Simulation summary

Calculations on rhombohedral LiSr₃NbO₆ [R-3c, no. 167] with HSE06 yield an ε_s of 29.1.
Calculations on TlAuSe [Cmcm] with r2SCAN+rVV10 yield an ε_s of 22.3.
With r²SCAN, we obtain for BSb [F-43m] an ε_s of 11.4.
With PBE, we obtain for wurtzite ZnS [P6₃mc, no. 186] (uniaxial [0001] strain of +1%, laterally clamped) an ε_s of 9.4. In experiments on unstrained ZnS (cubic, F-43m), the static permittivity is 8.4.
Calculations on tetragonal WOBr₄ [I4, no. 79] with r2SCAN+rVV10 yield an ε_s of 9.0.
Calculations on LiInO2 [I41/amd] (+1.2% biaxial strain in the (001) plane) with PBEsol yield an ε_s of 23.6.
With PBEsol, we obtain for cubic Cu₄I₃Br [P-43m, no. 215] (remark: doubtful) an ε_s of 8.1.
Calculations on cubic K₂UZrO₆ [Fm-3m, no. 225] with r²SCAN yield an ε_s of 25.7.
With r2SCAN+rVV10, we obtain for orthorhombic K₂CuAs [Cmcm, no. 63] an ε_s of 10.1.
Calculations on rhombohedral Li₂TaPO₆ [R3, no. 146] with PBEsol yield an ε_s of 27.6.
Calculations on orthorhombic Al(SCN)Cl₂ [Pmc2₁, no. 26] with r2SCAN+rVV10 yield an ε_s of 6.0.
Calculations on tetragonal SnSi₄C₅ [I-4m2, no. 119] with r²SCAN yield an ε_s of 10.6.